Within r²SCAN+D4, cubic perovskite strontium metasilicate is found to have a frequency of the lowest Γ-point optical mode (negative values denote imaginary frequencies) of 257.7 cm-1, a mean high-frequency relative permittivity of 3.666, a mean long-wavelength refractive index of 1.915 and a signed birefringence (n_ε − n_ω) of 0.000. As measured, SrSiO3 (monoclinic) has a refractive index of 1.599 (at 589 nm, smaller of two listed indices).

Within r²SCAN+SOC, O2 S3 Sb2 Sr2 (C2/m, monoclinic) is found to have a 600 K thermoelectric power (TEP) without doping of -79 μV K⁻¹ and a 900 K thermoelectric power (TEP) without doping of -4 μV K⁻¹.